{"compound": "Ag2SeF6", "space_group": "P42/mnm", "system": "silver vacancy defect (VAg)", "method": "r2SCAN with HSE06 band edges", "remark": "further charges may be stable; By its imaginary polar vibration the perfect crystal would distort at 0 K, and these numbers are for the undistorted form; Its formation energy is below zero at every Fermi level, so either the crystal takes up this defect in bulk, or a competing phase that would limit it isn't listed", "charge-state transition level (-/0) referenced to the VBM [eV]": 2.13, "charge-state transition level (-/0) under the CBM [eV]": 2.04}
{"compound": "Co2(SeO3)F2", "space_group": "Pnma", "method": "r2SCAN+U", "Néel point [K]": 22, "T_MFA [K]": 35, "asymptotic Curie temperature [K]": -45, "magnon band width [meV]": 6.9, "maximum spin-wave velocity [km/s]": 2.6, "lowest spin-wave speed c_min [km/s]": 0.76}
{"compound": "Hf6O", "space_group": "R-3", "method": "the bands' velocities (r2SCAN, with PBEsol's spin-orbit correction)", "plasma frequency (r2SCAN, with any SOC correction) [eV]": 2.02}
{"compound": "CoNi4Cu", "space_group": "P4/mmm", "system": "(101) surface, 7.2 Å film", "method": "DFT-r2SCAN", "mean density of states in a window of roughly ±0.2 eV centred on E_F [states/eV per atom]": 0.970, "spin polarisation near the Fermi level [%]": -68.92, "maximum site-projected spin moment [μ_B]": 2.072}
{"compound": "Ti4Ta2O13", "space_group": "C2/c", "method": "r2SCANh", "theoretical direct band gap [eV]": 3.63, "D_calc [g cm⁻³]": 6.66}
{"compound": "monoclinic HfO2", "space_group": "P21/c", "system": "tin–nitrogen complex (SnHf–NO)", "method": "DFT-HSE06", "remark": "some electrons of N_O–Sn_Hf(-3) may be the host's own", "total magnetisation (charge state -3) [μ_B]": 0}
{"compound": "Ba2CN2I2", "space_group": "C2/m", "method": "DFT-r2SCAN", "frequency of the lowest Γ-point optical mode (negative values denote imaginary frequencies) [cm⁻¹]": 55.15, "average κ_L at 300 K [W/m-K]": 1.005, "direction-averaged lattice contribution to the thermal conductivity at 300 K with every element isotopically pure [W/m-K]": 1.004}
{"compound": "V2F7", "space_group": "Pbcn", "method": "DFT-r2SCAN", "remark": "the magnetic order is undecided", "magnetic moment per atom [Bohr magnetons per atom]": 0.33}
{"compound": "TiRh3Al2", "space_group": "P4/mmm", "method": "DFT-r2SCAN", "average net Bader charge per Ti atom [e]": 1.52, "average net Bader charge per Rh atom [e]": -1.81, "average net Bader charge per Al atom [e]": 1.95}
{"compound": "Mo5Ti25N29", "space_group": "P4/m", "method": "DFT-r2SCAN", "V/N [Å³/atom]": 9.7}
{"compound": "Ba2Sb2O2Se3", "space_group": "C2/m", "method": "DFT-HSE06", "theoretical E_g [eV]": 1.45}
{"compound": "ordered Hf0.5Zr0.5O2", "space_group": "Pc", "system": "titanium dopant on a hafnium site (TiHf), compositionally ordered alloy", "method": "PBE0", "charge-state transition level (0/+) referenced to the VBM [eV]": 0.91, "charge-state transition level (-/0) referenced to the VBM [eV]": 4.08, "charge-state transition level (2-/-) referenced to the VBM [eV]": 5.48}